Formula; Symmetry; System; Method; Remark; Result
CdSn2As2; P21; -; r2SCAN+rVV10; -; "crystallographic density Dx 5.67 g/cc; energy above the convex hull of competing phases 26 meV/atom; E_coh 3.00 eV atom⁻¹; electronic density of states at the Fermi level N(EF) 0.00 per eV per atom"
Cu₂TiZr₃; #99; -; r²SCAN; -; electron population outside the atomic regions per formula unit 0.21
N₇P₄Rb; #62; -; r2SCAN shifted to the HSE06 gap; -; "lowest photon energy with direct absorption coefficient α_dir ≥ 1 μm⁻¹ 5.58 eV; calculated excess of the optical onset over the energy gap 0.26 eV; lowest photon energy with direct absorption coefficient α_dir ≥ 10 μm⁻¹ 6.21 eV; α_dir(589 nm) 0.00 per μm; ideal solar cell efficiency η (thickness L = 0.5 μm, direct absorption) 0.0 %"
Cs2AcBiSe4; P2/m; -; r2SCAN+rVV10; -; "average QTAIM charge of Cs 0.77 e; average QTAIM charge of Bi 1.19 e; average QTAIM charge of Ac 2.00 e; average QTAIM charge of Se -1.18 e"
Na₂P₄Sr₃; #14; -; r2SCAN+rVV10; -; net spin moment 0.00 μB/atom
FeCl6; P-1; -; r2SCAN+U+rVV10; -; "average QTAIM charge of Fe 1.68 e; average QTAIM charge of Cl -0.28 e"
AsGe₂Hg₂P₃; #5; La-for-Hg substitution (La_Hg), optimal growth conditions for forming the defect; r2SCAN with HSE06 band edges; -; formation energy ΔEf with the Fermi level at the center of the bandgap 1.95 eV
Zr4SnN2S; P-6m2; -; r²SCAN; -; electronic density of states at the Fermi level N(EF) 0.50 per eV per atom
Ba₃Bi₄Mg₂; #12; -; r2SCAN+rVV10; -; "electron effective mass along the b axis 0.44 m0; conduction-band effective mass at 7° from [10−1] 0.63 m0; conduction-band effective mass at 14° from [101] 2.9 m0"
Hg₃S₄Zn; #215; p-type carriers; r2SCAN + spin-orbit coupling; The undoped crystal's own electrons and holes change the coefficient by 10 μV/K or more up to 10¹⁹ per cm³ at 600 K and up to 10¹⁹ at 900 K, and the second set's often at heavier doping and lower temperature too. Those values, of which some even have their sign reversed, hang on the gap, and on giving electrons and holes the same relaxation time. r2SCAN usually makes a gap too narrow. HSE06 gives these bands a gap of 1.04 eV; "thermoelectric power at 300 K and a carrier density of 1e+18 cm⁻³ 603 μV K⁻¹; thermoelectric power at 300 K and a carrier density of 1e+19 cm⁻³ 406 μV K⁻¹; thermoelectric power at 300 K and a carrier density of 1e+20 cm⁻³ 216 μV K⁻¹; thermoelectric power at 300 K and a carrier density of 1e+21 cm⁻³ 67 μV K⁻¹"
Cs2CeCl6; P-3m1; -; r2SCAN+rVV10; -; "E_hull 0.0 meV/atom; E_coh 3.96 eV atom⁻¹; crystallographic density Dx 3.60 g/cc"
BiO₁₂P₄Rb; #15; -; r²SCAN; -; formation enthalpy -2.25 eV atom⁻¹
Na3ClBr2; P-3m1; -; PBEsol+SOC; -; lowest zone-centre optic mode frequency (negative when imaginary) 61.44 cm^-1
Cu₂MgS₈Sn₃; #166; -; r²SCAN; -; "electron–LO-phonon coupling constant αe 0.351; electron polaron binding energy 11 meV; electron polaron effective mass 0.15 m0; effective LO phonon energy ħω_LO 30 meV"
KLi₆O₆Pt; #166; -; r²SCAN; -; "size of the spin moment per platinum atom with spin-orbit interaction included 0.21 μB; net spin moment with SOC 0.55 μB per formula unit"
AuBa₂IrN; #123; -; SevenNet-0 (machine-learned potential); -; "elastic stiffness coefficient c44 8.65 GPa; Poisson's ratio (Hill) 0.326; longitudinal wave velocity of the polycrystalline aggregate 2.921 km/s; shear sound speed (polycrystalline) 1.484 km/s; Debye temperature from elastic constants 163.8 K"